Simulation summary

At the DFT (r2SCAN) level, Sc2CoAg (P4/mmm) (at 6 GPa) shows a density of states within about 0.2 eV of the Fermi energy of 0.553 states/eV per atom, a mean Fermi velocity ⟨vF⟩ of 4.985 10⁵ m/s, a degree of spin polarisation around EF of 23.32 % and a largest on-site spin moment of 1.257 Bohr magnetons. According to r2SCAN+rVV10 shifted to the HSE06 gap, SnSbS2Cl (P21/m) has a computed energy difference ΔE (absorption onset minus band gap) of 0.12 eV, a threshold energy for direct absorption of 10 per micrometer of 1.83 eV and an ideal PCE at 0.5 μm absorber thickness (direct transitions only) of 26.1 %. At the DFT (r2SCAN) level, KMn2N2 (I4/mmm) (remark: the magnetic order is undecided) shows a highest magnetic moment on any atom of 3.04 Bohr magnetons, a magnetization of 0.00 T, a spin polarization ratio at the Fermi energy (absolute value) of 0.00 % and an energy by which FM order is favored over the best competing order of -281 meV per magnetic atom. At the hybrid DFT (HSE06) level, the (110) facet of Y2Ni3 (Cmce) (8.8 Å thick layer) (remark: doubtful: it includes the strain energy of another functional's geometry) shows a surface energy γ of 1.5 J m-2. At the AM05 level, La2FeScSe6 (Fm-3m) shows a magnetic moment per atom of 0.1 μ_B/atom. At the r2SCAN+rVV10 level, Ag3HfTe4 (P-43m) shows a 400–700 nm absorption cross section per volume of a sphere in water in the small-particle limit of 2.9 μm²/μm³ and a 700–1350 nm absorption cross section per volume of a sphere in water in the small-particle limit of 8.2 μm²/μm³. According to r2SCAN+rVV10, orthorhombic SiS2 has a bulk modulus of 17 GPa. According to r2SCAN+rVV10 with HSE06 band edges, the tetragonal CuGaSe2(101)/rhombohedral Ba2BiSbO6(10-14) interface has a valence band lineup (film measured from the substrate) of 0.909 eV and a conduction band lineup (film measured from the substrate) of -0.428 eV. According to r2SCAN+rVV10, P6/mmm NdGa2(0001) on Ama2 Sr2GeSe4(100) has a shortest film–substrate distance of 2.84 Å and an interfacial dipole energy of 0.903 eV. At the DFT (r2SCAN) level, Sr6ZnIn (C2/m) shows an a-axis lattice constant of 8.182 Å, a b-axis length of 8.182 Å and a c of 11.20 Å. At the DFT (r2SCAN) level, CrFeCoSi (F-43m) shows an imaginary part of the interband dielectric function at 0.5 eV of 48, an imaginary part of the interband dielectric function at 0.75 eV of 37, an imaginary part of the interband dielectric function at 1 eV of 21, an imaginary part of the interband dielectric function at 1.25 eV of 16, an imaginary part of the interband dielectric function at 1.5 eV of 13 and an imaginary part of the interband dielectric function at 2 eV of 22. According to r2SCAN+D3(BJ), a two-dimensional crystal of ZrBrCl (R3m) (3-layer) has a computed electronic band gap of 0.4 eV. According to hybrid DFT (HSE06), the point defect Sn_Bi in Bi3Ga5O12 (Ia-3d) has a transition level (+1/-1) above Ev of 2.34 eV and a transition level (+1/-1) below Ec of 2.07 eV. According to hybrid DFT (HSE06), the point defect V_Mg in BaCaMgSbP (Cmc21) (remark: further charges may be stable) has a triple donor level (+3/+2) above Ev of 0.09 eV, a triple donor level (+3/+2) below Ec of 1.21 eV, a transition level (+2/-2) above Ev of 0.20 eV and a transition level (+2/-2) below Ec of 1.10 eV. At the DFT (r2SCAN) level, NaMg2TcN4 (Pmn21) shows an electron band mass of 1.90 m₀. According to r2SCAN+SOC, InAl5Sb6 (P3m1) has a ΔEf of -0.2 eV per atom. According to r2SCAN with spin–orbit coupling, CsAuCl4 (C2/c) has an electrical conductivity divided by relaxation time (undoped, second-best conducting axis, 900 K) of 4.9e-05 ×10¹⁸ per Ω m s and an undoped σ/τ along the least conducting axis at 900 K of 1.8e-05 ×10¹⁸ per Ω m s. According to r2SCAN+rVV10, KPHSe3 (C2/m) has an EFG tensor eigenvalue Vzz for H of 0.36 ×10²¹ V/m², a H-site field-gradient asymmetry parameter of 0.25, an absolute value of the nuclear quadrupole coupling constant of hydrogen of 0.025 MHz and a highest H NQR frequency of 0.020 MHz. At the DFT (r2SCAN) level, Y2IrZn16 (R3m) shows a (ρλ)_max (worst transport axis) of 23.1 ×10⁻¹⁶ Ω m². At the DFT (r2SCAN) level, V5Ru6Pd (Immm) shows a magnetization of 0.11 T and a spin polarization at the Fermi level of 57 %. At the hybrid DFT (HSE06) level, PbGe3Se2Te2 (Fmm2) (remark: doubtful: it includes the strain energy of another functional's geometry) shows a ΔEf of -0.2 eV per atom. According to DFT (r2SCAN), Sc2Mo3Si4 (P21/c) has an average Bader charge of Sc of 1.52 e, an average Bader charge of Mo of 0.14 e and an average Bader charge of Si of -0.87 e. At the hybrid DFT (HSE06) level, Na2ThUN4 (P2/m) shows a computed direct band gap of 2.43 eV, a computed Eg^SOC of 1.96 eV and a computed lowest direct energy gap with spin–orbit effects of 2.26 eV. According to r2SCAN+rVV10, C18H16ClN3O2 (P-1) has an EFG tensor eigenvalue Vzz for Cl of 33.8 ×10²¹ V/m², a Cl-site field-gradient asymmetry parameter of 0.14, an absolute value of the nuclear quadrupole coupling constant of chlorine of 66.8 MHz and a highest Cl NQR frequency of 33.5 MHz.